At the HSE06+TS level, rhombohedral diantimony tritelluride (scheme: MBD-FI, parts: layers) shows an exfoliation energy per unit area (HSE06+TS-vdW) of 16.2 meV/Å^2.
At the HSE06+TS (on r2SCAN+U+rVV10's structures) level, CrOF in Pmmn, orthorhombic (scheme: MBD-FI, parts: layers) shows an exfoliation energy per unit area (HSE06+TS-vdW) of 40.2 meV/Å^2.